Simulation summary

At the r²SCAN level, Ti2HfN3 [Immm, No. 71] shows a ρ of 8.51 g/cm3, an energy relative to competing phases of 32 meV atom⁻¹, a cohesive energy of 6.92 eV/atom and a N(E_F) of 0.40 per eV per atom.
At the r²SCAN level, Al6Ga6SrO19 [P63/mmc, No. 194] shows a ρ of 5.14 g/cm3, an energy relative to competing phases of 6 meV atom⁻¹ and a cohesive energy of 5.71 eV/atom.
According to r2SCAN+rVV10, NbTi3P5 [P-62m, No. 189] has a ρ of 4.59 g/cm3, an energy relative to competing phases of 323 meV atom⁻¹, a cohesive energy of 5.19 eV/atom and a N(E_F) of 0.38 per eV per atom.
According to r2SCAN+rVV10, MgZnSeS [P3m1] has a ρ of 3.69 g/cm3, an energy relative to competing phases of 39 meV atom⁻¹ and a cohesive energy of 3.54 eV/atom.
According to r²SCAN, AgTi [P-3m1, No. 164] has a ρ of 7.44 g/cm3, a cohesive energy of 3.71 eV/atom and a N(E_F) of 0.70 per eV per atom.
At the r²SCAN level, Pd3CsSe3 [Fmmm, No. 69] shows a ρ of 5.93 g/cm3, an energy relative to competing phases of 122 meV atom⁻¹, a cohesive energy of 3.49 eV/atom and a N(E_F) of 0.44 per eV per atom.
At the r²SCAN level, MgNa6Si8 [Pa-3, No. 205] shows a ρ of 1.66 g/cm3, an energy relative to competing phases of 76 meV atom⁻¹ and a cohesive energy of 3.04 eV/atom.
According to r²SCAN, WHfSi [Pnma, No. 62] has a ρ of 13.16 g/cm3, a nearest-neighbor distance averaged over all atoms of 2.579 Å, a unit cell dimension a of 6.912 Å, a cell parameter along the b axis of 3.495 Å, a c lattice constant of 8.155 Å and an average distance from the W site to its 12 nearest neighbors of 2.875 Å.
According to HSE06, C53O [R3m] has a ρ of 3.57 g/cm3 and an energy relative to competing phases of 217 meV atom⁻¹.
According to r²SCAN, Co2Fe8Si [C2/m, No. 12] has a ρ of 7.79 g/cm3, an energy relative to competing phases of 34 meV atom⁻¹, a cohesive energy of 4.82 eV/atom and a N(E_F) of 0.42 per eV per atom.
At the r²SCAN level, Hf3GaN2 [P63/mmc, No. 194] shows a ρ of 12.44 g/cm3, an energy relative to competing phases of 52 meV atom⁻¹, a cohesive energy of 6.68 eV/atom and a N(E_F) of 0.36 per eV per atom.
At the r2SCAN+U level, CrMgSi4O10 [P4/ncc, No. 130] shows a ρ of 3.00 g/cm3.